Computed values

LaNi$_4$Rh [Cmmm, No. 65] / r2SCAN meta-GGA / interband part of Im ε(ω) at a photon energy of 0.5 eV 65 / interband part of Im ε(ω) at a photon energy of 0.75 eV 47 / interband part of Im ε(ω) at a photon energy of 1 eV 41 / interband part of Im ε(ω) at a photon energy of 1.25 eV 38 / interband part of Im ε(ω) at a photon energy of 1.5 eV 33 / interband part of Im ε(ω) at a photon energy of 2 eV 26
Hf$_4$C$_2$Bi [R$\bar{3}$m, No. 166] / r2SCAN meta-GGA / interband part of Im ε(ω) at a photon energy of 0.5 eV 68 / interband part of Im ε(ω) at a photon energy of 0.75 eV 39 / interband part of Im ε(ω) at a photon energy of 1 eV 45 / interband part of Im ε(ω) at a photon energy of 1.25 eV 36 / interband part of Im ε(ω) at a photon energy of 1.5 eV 25 / interband part of Im ε(ω) at a photon energy of 2 eV 13
PtAg$_3$Au$_4$ [Immm, No. 71] / r2SCAN meta-GGA / interband part of Im ε(ω) at a photon energy of 3 eV 6.3 / interband part of Im ε(ω) at a photon energy of 5 eV 4.7
Mg$_2$Pt$_9$Zn [P4/mmm, No. 123] / r2SCAN meta-GGA / interband part of Im ε(ω) at a photon energy of 0.5 eV 50 / interband part of Im ε(ω) at a photon energy of 0.75 eV 36 / interband part of Im ε(ω) at a photon energy of 1 eV 38 / interband part of Im ε(ω) at a photon energy of 1.25 eV 38 / interband part of Im ε(ω) at a photon energy of 1.5 eV 31 / interband part of Im ε(ω) at a photon energy of 2 eV 24
YRu$_2$AlC [Cmcm, No. 63] / r2SCAN meta-GGA / interband part of Im ε(ω) at a photon energy of 0.5 eV 57 / interband part of Im ε(ω) at a photon energy of 0.75 eV 40 / interband part of Im ε(ω) at a photon energy of 1 eV 39 / interband part of Im ε(ω) at a photon energy of 1.25 eV 25 / interband part of Im ε(ω) at a photon energy of 1.5 eV 20 / interband part of Im ε(ω) at a photon energy of 2 eV 19
YPd$_4$Zn$_2$Al [R$\bar{3}$m, No. 166] / r2SCAN meta-GGA / interband part of Im ε(ω) at a photon energy of 3 eV 6.6 / interband part of Im ε(ω) at a photon energy of 5 eV 5.8
BaScSi [P4/nmm, No. 129] / r2SCAN meta-GGA / interband part of Im ε(ω) at a photon energy of 0.5 eV 22 / interband part of Im ε(ω) at a photon energy of 0.75 eV 14 / interband part of Im ε(ω) at a photon energy of 1 eV 10 / interband part of Im ε(ω) at a photon energy of 1.25 eV 8.1 / interband part of Im ε(ω) at a photon energy of 1.5 eV 8.0 / interband part of Im ε(ω) at a photon energy of 2 eV 15
Mg$_2$Pt$_3$Al [Cmmm, No. 65] / r2SCAN meta-GGA / interband part of Im ε(ω) at a photon energy of 3 eV 11 / interband part of Im ε(ω) at a photon energy of 5 eV 5.2
Sr$_2$GeAsP [P2$_1$/m, No. 11] / r2SCAN+rVV10 / interband part of Im ε(ω) at a photon energy of 0.5 eV 17 / interband part of Im ε(ω) at a photon energy of 0.75 eV 21 / interband part of Im ε(ω) at a photon energy of 1 eV 10 / interband part of Im ε(ω) at a photon energy of 1.25 eV 4.7 / interband part of Im ε(ω) at a photon energy of 1.5 eV 3.7 / interband part of Im ε(ω) at a photon energy of 2 eV 4.7
CaPtCd$_2$ [Pnma, No. 62] / r2SCAN meta-GGA / interband part of Im ε(ω) at a photon energy of 0.5 eV 99 / interband part of Im ε(ω) at a photon energy of 0.75 eV 43 / interband part of Im ε(ω) at a photon energy of 1 eV 39 / interband part of Im ε(ω) at a photon energy of 1.25 eV 24 / interband part of Im ε(ω) at a photon energy of 1.5 eV 18 / interband part of Im ε(ω) at a photon energy of 2 eV 13
ScTaB3 [Cmcm] / r2SCAN meta-GGA / interband part of Im ε(ω) at a photon energy of 0.5 eV 31 / interband part of Im ε(ω) at a photon energy of 0.75 eV 22 / interband part of Im ε(ω) at a photon energy of 1 eV 15 / interband part of Im ε(ω) at a photon energy of 1.25 eV 12 / interband part of Im ε(ω) at a photon energy of 1.5 eV 12 / interband part of Im ε(ω) at a photon energy of 2 eV 15
SrMgCuGe$_2$ [I$\bar{4}$m2, No. 119] / r2SCAN meta-GGA / interband part of Im ε(ω) at a photon energy of 3 eV 12 / interband part of Im ε(ω) at a photon energy of 5 eV 8.8
Zn$_8$Al [I4/mmm, No. 139] / r2SCAN meta-GGA / interband part of Im ε(ω) at a photon energy of 0.5 eV 84 / interband part of Im ε(ω) at a photon energy of 0.75 eV 43 / interband part of Im ε(ω) at a photon energy of 1 eV 29 / interband part of Im ε(ω) at a photon energy of 1.25 eV 17 / interband part of Im ε(ω) at a photon energy of 1.5 eV 16 / interband part of Im ε(ω) at a photon energy of 2 eV 35
Mg$_6$GaSn$_2$ [Immm, No. 71] / r2SCAN meta-GGA / interband part of Im ε(ω) at a photon energy of 0.5 eV 20 / interband part of Im ε(ω) at a photon energy of 0.75 eV 6.7 / interband part of Im ε(ω) at a photon energy of 1 eV 2.7 / interband part of Im ε(ω) at a photon energy of 1.25 eV 1.5 / interband part of Im ε(ω) at a photon energy of 1.5 eV 1.2 / interband part of Im ε(ω) at a photon energy of 2 eV 4.5
AgPaS$_3$ [Pmc2$_1$, No. 26] / r2SCAN meta-GGA / interband part of Im ε(ω) at a photon energy of 0.5 eV 1.9 / interband part of Im ε(ω) at a photon energy of 0.75 eV 4.9 / interband part of Im ε(ω) at a photon energy of 1 eV 9.0 / interband part of Im ε(ω) at a photon energy of 1.25 eV 12 / interband part of Im ε(ω) at a photon energy of 1.5 eV 13 / interband part of Im ε(ω) at a photon energy of 2 eV 10
Sm2Pd2In [P4/mbm] / r2SCAN meta-GGA / interband part of Im ε(ω) at a photon energy of 0.5 eV 73 / interband part of Im ε(ω) at a photon energy of 0.75 eV 65 / interband part of Im ε(ω) at a photon energy of 1 eV 37 / interband part of Im ε(ω) at a photon energy of 1.25 eV 21 / interband part of Im ε(ω) at a photon energy of 1.5 eV 16 / interband part of Im ε(ω) at a photon energy of 2 eV 14
CaCu2Ga5 [Immm] / r2SCAN meta-GGA / interband part of Im ε(ω) at a photon energy of 0.5 eV 41 / interband part of Im ε(ω) at a photon energy of 0.75 eV 44 / interband part of Im ε(ω) at a photon energy of 1 eV 39 / interband part of Im ε(ω) at a photon energy of 1.25 eV 37 / interband part of Im ε(ω) at a photon energy of 1.5 eV 45 / interband part of Im ε(ω) at a photon energy of 2 eV 39
Mn$_4$InC$_2$As [P$\bar{6}$m2, No. 187] / r2SCAN meta-GGA / interband part of Im ε(ω) at a photon energy of 3 eV 20 / interband part of Im ε(ω) at a photon energy of 5 eV 9.7
SrAgAuGa2 [Imm2] / r2SCAN meta-GGA / interband part of Im ε(ω) at a photon energy of 3 eV 7.2 / interband part of Im ε(ω) at a photon energy of 5 eV 4.5
La$_2$Ag$_6$Ga$_3$ [P$\bar{6}$2m, No. 189] / r2SCAN meta-GGA / interband part of Im ε(ω) at a photon energy of 0.5 eV 63 / interband part of Im ε(ω) at a photon energy of 0.75 eV 65 / interband part of Im ε(ω) at a photon energy of 1 eV 43 / interband part of Im ε(ω) at a photon energy of 1.25 eV 40 / interband part of Im ε(ω) at a photon energy of 1.5 eV 28 / interband part of Im ε(ω) at a photon energy of 2 eV 14
Y4PtAg3 [P4/mmm] / r2SCAN meta-GGA / interband part of Im ε(ω) at a photon energy of 0.5 eV 63 / interband part of Im ε(ω) at a photon energy of 0.75 eV 38 / interband part of Im ε(ω) at a photon energy of 1 eV 18 / interband part of Im ε(ω) at a photon energy of 1.25 eV 12 / interband part of Im ε(ω) at a photon energy of 1.5 eV 6.5 / interband part of Im ε(ω) at a photon energy of 2 eV 5.6
TaNbMo2 [P4/mmm] / r2SCAN meta-GGA / interband part of Im ε(ω) at a photon energy of 3 eV 21 / interband part of Im ε(ω) at a photon energy of 5 eV 19
Ag$_3$GaAl$_4$ [Pmn2$_1$, No. 31] / r2SCAN meta-GGA / interband part of Im ε(ω) at a photon energy of 0.5 eV 168 / interband part of Im ε(ω) at a photon energy of 0.75 eV 106 / interband part of Im ε(ω) at a photon energy of 1 eV 73 / interband part of Im ε(ω) at a photon energy of 1.25 eV 54 / interband part of Im ε(ω) at a photon energy of 1.5 eV 42 / interband part of Im ε(ω) at a photon energy of 2 eV 29
CaRh$_2$Zn$_3$ [P6/mmm, No. 191] / r2SCAN meta-GGA / interband part of Im ε(ω) at a photon energy of 3 eV 9.9 / interband part of Im ε(ω) at a photon energy of 5 eV 5.6